Calculated properties

## lanthanum lutetium aluminum oxide LaLuAl₂O₆ (R32)
DFT (PBEsol) results
cell volume (hexagonal axes): 309.6 Å³
number of atoms in the cell: 30

## Mg₄In₂AsPN₈ (Pm)
hybrid DFT (HSE06) results
unit cell volume: 196.1 Å³
number of atoms in the cell: 16
volume per atom: 12.26 Å³

## SiGe (R-3m)
DFT (PBE) results
conventional cell volume (hexagonal axes): 265.0 Å³
number of formula units Z: 6
volume per atom: 22.09 Å³

## Co₂Cu intermetallic (I4/mcm)
DFT (PBE) results
cell volume: 142.9 Å³
number of formula units Z: 4
volume per atom: 11.91 Å³

## lithium nickel silicide LiNiSi₂ (Fm-3m)
DFT (PBE) results
conventional cell volume: 195.8 Å³
number of atoms in the cell: 16

## Mg₆CuGa intermetallic (Amm2)
MACE-MPA-0 (machine-learned potential) results
cell volume V: 321.6 Å³
number of formula units Z: 2

## thallium lead oxide Tl₂PbO₂ (Pnma)
r2SCAN+rVV10 results
volume of the conventional unit cell: 457.0 Å³
number of atoms in the cell: 20

## lutetium osmium silicide LuOs₂Si₂ (I4/mmm)
DFT (r2SCAN) results
conventional cell volume: 162.9 Å³
number of formula units Z: 2

## defect stannite ZnIn₂Se₄
DFT (PBE) results
unit cell volume (14 atoms): 399.1 Å³

## AlB₅As₆ (Amm2)
GFN1-xTB (tight binding) results
conventional cell volume: 418.2 Å³
number of atoms in the cell: 24

## In5GaAl2N2P6 (Cm)
MACE-MPA-0 (machine-learned potential) results
cell volume V: 688.4 Å³
number of atoms in the cell: 32

## BaMgTeSe (P6₃mc)
r2SCAN+rVV10 results
volume of the unit cell (8 atoms): 287.1 Å³

## AgTaSiO₅ (Cc)
DFT (r2SCAN) results
volume of the unit cell: 403.5 Å³
number of formula units Z: 4
volume per atom: 12.61 Å³

## magnesium titanium nitride MgTiN₂ (Pnma)
PET-OMat-S (machine-learned potential) results
unit cell volume (Z = 4): 186.8 Å³

## 1T-TiSe2 (P-3m1)
r2SCAN+rVV10 results
cell volume V: 66.27 Å³
number of formula units Z: 1
volume per atom: 22.09 Å³

## yttrium niobium oxide YNbO₄ (I4₁/amd)
PET-OMAD-S+D3(BJ) (machine-learned potential) results
unit cell volume (Z = 4): 339.4 Å³

## rhenium silicide Re₄Si₇ (Cm)
r2SCAN+D4 results
unit cell volume (44 atoms): 597.1 Å³

## normal spinel CoGa₂O₄
r2SCAN+U results
cell volume V (Z = 8): 583.0 Å³

## CaMgAu2 (P4/mmm)
PET-OMAD-S (machine-learned potential) results
volume of the conventional unit cell (Z = 1): 79.95 Å³
volume per atom: 19.99 Å³

## silver rhodium copper silicide AgRhCuSi (F-43m)
r2SCAN+SOC results
volume of the unit cell (Z = 4): 215.9 Å³

## Cd4S2SeTe (P3m1)
PET-OMat-S (machine-learned potential) results
cell volume V: 235.8 Å³
number of formula units Z: 1

## Cu₂SSe (P3m1)
PET-OMat-S (machine-learned potential) results
volume of the unit cell: 223.0 Å³
number of formula units Z: 3

## CuSi2 (Fm-3m)
hybrid DFT (HSE06) results
conventional cell volume (12 atoms): 179.1 Å³

## sodium silver oxide NaAgO (F-43m)
DFT (LDA) results
unit cell volume: 166.6 Å³
number of atoms in the cell: 12
volume per atom: 13.89 Å³

## calcium palladium aluminum germanide Ca₃PdAl₃Ge₂ (P-62m)
DFT (PBEsol) results
unit cell volume (9 atoms): 179.6 Å³

## HgZn₄STe₄ (F222)
Stillinger-Weber (force field) results
unit cell volume: 1097 Å³
number of atoms in the cell: 40

## sodium indium telluride NaInTe₂ (I4/mcm)
revTPSS results
cell volume V (Z = 4): 490.9 Å³

## PtSi2As4 (P-3)
r2SCAN+rVV10 results
volume of the conventional unit cell (28 atoms): 588.0 Å³
volume per atom: 21.00 Å³

## NbRu₂ intermetallic (P-6m2)
PET-OMAD-S (machine-learned potential) results
volume of the unit cell: 87.84 Å³
number of formula units Z: 2

## Rb2PbClF6 (Fm-3m)
PET-MAD-S 1.6 (machine-learned potential) results
volume of the unit cell (Z = 4): 870.8 Å³
volume per atom: 21.77 Å³

## V₄Cr intermetallic (I4/m)
PET-OMat-S (machine-learned potential) results
unit-cell volume (10 atoms): 130.2 Å³

## antiperovskite Y₃TlC (Pm-3m)
DFT (PBEsol) results
unit-cell volume: 114.8 Å³
number of formula units Z: 1